trigonal TlLaTeO₆ (P312); r2SCAN meta-GGA; total magnetization: 0.00 μB per formula unit
cubic ZrTiMn₄ (F4̄3m); r2SCAN meta-GGA (remark: doubtful); total spin moment per formula unit: 4.6 μB
rhombohedral Rb₃(CO₃)F (R3̄c); r²SCAN+rVV10; total magnetic moment per formula unit: 0.00 μB
orthorhombic calcium metatantalate (Pbcn); HSE06 hybrid DFT; total spin moment: 0.00 μB per formula unit
orthorhombic ErNiGe₃ (Cmmm); r2SCAN meta-GGA (remark: 4f moments left out); total magnetic moment per formula unit: 0.00 μB
Rb3MnO4 (C2); r²SCAN+U; total magnetic moment: 2.0 μB/formula unit
MnAu6Ag2 (C2/m); r²SCAN+rVV10; net moment per formula unit: 4.45 μB
ReS2Br8 (C2/m); r²SCAN+rVV10; magnetic moment: 0.00 μB per formula unit
Cr5MnRh6 (Cmmm); DFT (PBEsol) (remark: not the ground state; doubtful); total magnetic moment: 1.19 μB/formula unit
Cr3Si (Fm-3m); DFT (PBE) (remark: doubtful; another spin order may be lower); net magnetisation per formula unit: 1.85 μB
hexagonal Tm₂Ir₉B₆ (P6/mmm); r2SCAN meta-GGA (remark: 4f moments left out); magnetic moment per formula unit: 0.00 μB
tetragonal CoNi₅Al₂ (I4/mmm); r2SCAN meta-GGA; magnetic moment: 2.93 μB per formula unit
tetragonal Cs₃Ga₂AlTe₆ (I4̄m2); r²SCAN+rVV10; net magnetic moment: 0.00 μB/formula unit
ZrTi2Zn3 (P4/mmm); r2SCAN meta-GGA; net magnetic moment: 0.00 μB per formula unit
hexagonal Ti₂GeN (P6₃/mmc); r2SCAN meta-GGA; net moment: 0.00 μB/formula unit
Mg3Ni2Ir3B (P-62m); r2SCAN meta-GGA; magnetic moment per formula unit: 1.40 μB
tetragonal silver(I) perrhenate (I4₁/amd); r2SCAN meta-GGA; total magnetic moment: 0.00 μB per formula unit
Na3Li3Sb2 (P3m1); r²SCAN+rVV10; magnetic moment: 0.00 μB per formula unit
tetragonal Y₄ZnIn (P4/mmm); r2SCAN meta-GGA; net magnetisation per formula unit: 0.00 μB
tetragonal Ti₂CrIr₂CuGa₂ (P4̄m2); DFT (PBEsol) (remark: another spin order may be lower); magnetic moment: 1.15 μB/formula unit
hexagonal Co₂Te₃O₉ (P6₃/m); PBE+U; net magnetic moment: 0.00 μB per formula unit
tetragonal B₂₆C (P4̄2m); SCAN; total magnetic moment per formula unit: 0.00 μB
rhombohedral chromic sulfide (R3̄); PW91; total spin moment per formula unit: 0.00 μB
cubic RuNi₇ (Fm3̄m); LAK; magnetic moment per formula unit: 7.58 μB
Li2MnGeO4 (Pmn21); r²SCAN+U; magnetic moment: 0.00 μB per formula unit
Li5AgTa2Te8 (P-42m); r2SCAN meta-GGA; magnetic moment per formula unit: 0.00 μB
hexagonal SrMg₂N₂ (P6₃/mmc); HSE06 hybrid DFT; total magnetic moment: 0.00 μB/formula unit
TiNiAl2 (Fm-3m); DFT (PBE) (remark: another spin order may be lower); magnetic moment: 0.97 μB per formula unit
tetragonal La₉Bi₅O₅ (P4/n); r²SCAN+rVV10; magnetic moment: 0.00 μB/formula unit
VZrS4 (P2/m); PBE+D3(BJ) (remark: another spin order may be lower); total spin moment: 1.00 μB/formula unit
FePt (R-3m); AM05; magnetic moment: 3.17 μB per formula unit
tetragonal FeCo₃PdNi₃ (P4̄m2); r²SCAN+rVV10 (remark: another spin order may be lower); net moment per formula unit: 10.70 μB